Computed values

We ran r2SCAN on tetragonal SnRh3Sc4 (space group P4/mmm, no. 123) and found that its cell volume is 145.3 Å³ and its number of atoms in the cell is 8. When tetragonal Pd5GeP (space group P4/mmm, no. 123) is calculated with HSEsol, the cell volume V is 100.5 Å³, the number of formula units Z is 1 and the volume per atom is 14.36 Å³. We ran r2SCAN on orthorhombic Hg2Mg2STe3 (space group Pmm2, no. 25) and found that its unit cell volume is 254.6 Å³ and its number of formula units Z is 1. We ran PBEsol on tetragonal Ba2RbSbO (space group P4/mmm, no. 123) and found that its unit cell volume (5 atoms) is 155.1 Å³. When monoclinic Ge2SnCl8 (space group C2/m, no. 12) is calculated with r²SCAN+rVV10, the cell volume (Z = 2) is 586.4 Å³. We ran HSE06 on triclinic Mo6InLi11O24 (space group P1, no. 1) and found that its conventional cell volume (Z = 1) is 581.7 Å³. When tetragonal Sn2AuInAg2 (space group P-4m2, no. 115) is calculated with r²SCAN+rVV10, the unit cell volume is 137.7 Å³ and the number of atoms in the cell is 6. We ran r2SCAN on B2 scandium arsenide and found that its volume of the unit cell (2 atoms) is 38.64 Å³ and its volume per atom is 19.32 Å³. When orthorhombic MgPbBr2I2 (space group Pmm2, no. 25) is calculated with PBE+D3(BJ), the unit cell volume is 236.0 Å³ and the number of formula units Z is 1. When trigonal Ag16LaCa7Te16 (space group P-3m1, no. 164) is calculated with HSEsol, the cell volume V (40 atoms) is 1076 Å³. We ran r2SCAN on tetragonal Bi3MnSr4O (space group P4/nmm, no. 129) and found that its volume of the unit cell is 557.6 Å³, its number of atoms in the cell is 18 and its volume per atom is 30.98 Å³. We ran HSE06 on AuPd4In (space group Cmmm) (remark: doubtful: it relaxed to a cell whose proportions differ from the given one's by over 8%) and found that its cell volume V (12 atoms) is 193.8 Å³. When Mg (space group Im-3m) is calculated with PBEsol (remark: doubtful), the unit cell volume is 44.75 Å³ and the number of atoms in the cell is 2. We ran PBEsol on Cs3YF6 (space group Fm-3m) and found that its conventional cell volume is 960.7 Å³, its number of atoms in the cell is 40 and its volume per atom is 24.02 Å³. When Hf3Zn (space group Pmm2) is calculated with PBEsol, the volume of the unit cell is 78.55 Å³ and the number of atoms in the cell is 4. We ran r2SCAN on HfNb2Mn (space group Immm) and found that its unit-cell volume (8 atoms) is 135.1 Å³ and its volume per atom is 16.89 Å³.